DFT results

harmonic phonons in HSE06 (as a correction to r2SCAN's) predicts that SrRh2O4 (Pnma) (element: Sr) has an upper edge divided by lower edge of the lowest-frequency gap in the HSE06 phonon spectrum (set to 1 without a gap) of 1.08, a harmonic ZPVE at the HSE06 level of 70.2 meV/atom, a vibrational entropy at 298 K (HSE06) of 119.0 J/(mol K), a lattice heat capacity at 298 K from HSE06 harmonic phonons of 130.2 J/(mol K), a centroid of the Sr partial vibrational density of states (VDOS) in HSE06 of 168 cm^-1 and a HSE06-calculated mean force constant of the strontium sublattice of 162 N/m.
harmonic phonons in HSE06 (with PBEsol+U's Born charges) gives tetragonal Ge₂VO₆ (P4₂/mnm, #136) (element: V) an upper edge divided by lower edge of the lowest-frequency gap in the HSE06 phonon spectrum (set to 1 without a gap) of 1, a harmonic ZPVE at the HSE06 level of 82.9 meV/atom, a vibrational entropy at 298 K (HSE06) of 121.5 J/(mol K), a lattice heat capacity at 298 K from HSE06 harmonic phonons of 153.0 J/(mol K), a centroid of the V partial vibrational density of states (VDOS) in HSE06 of 335 cm^-1 and a HSE06-calculated mean force constant of the vanadium sublattice of 409 N/m.
harmonic phonons in HSE06 (with PBEsol+U's Born charges) gives monoclinic Ca₂GeVO₆ (P2₁/c, #14) (element: Ge) an upper edge divided by lower edge of the lowest-frequency gap in the HSE06 phonon spectrum (set to 1 without a gap) of 1.14, a harmonic ZPVE at the HSE06 level of 67.4 meV/atom, a vibrational entropy at 298 K (HSE06) of 178 J/(mol K), a lattice heat capacity at 298 K from HSE06 harmonic phonons of 191 J/(mol K), a centroid of the Ge partial vibrational density of states (VDOS) in HSE06 of 275 cm^-1 and a HSE06-calculated mean force constant of the germanium sublattice of 399 N/m.
harmonic phonons in HSE06 (as a correction to r2SCAN's) predicts that rhombohedral BaSb₂B₂O₇ (R32, #155) has an upper edge divided by lower edge of the lowest-frequency gap in the HSE06 phonon spectrum (set to 1 without a gap) of 1.26, a harmonic ZPVE at the HSE06 level of 85.1 meV/atom, a vibrational entropy at 298 K (HSE06) of 235 J/(mol K) and a lattice heat capacity at 298 K from HSE06 harmonic phonons of 198 J/(mol K).